Computed values

[BEEF-vdW] ScPd2Cu intermetallic in No. 123: cell volume (4 atoms) = 62.72 Å³
[r2SCAN meta-GGA] MgIn4 in I4/m: unit cell volume = 248.0 Å³, number of formula units Z = 2
[MS2] scandium carbide (Sc6C) in No. 162: volume of the unit cell = 154.7 Å³, number of formula units Z = 1
[DFT (PBEsol)] niobium vanadium boride (NbV7B8) in No. 5: cell volume V (32 atoms) = 293.7 Å³, volume per atom = 9.177 Å³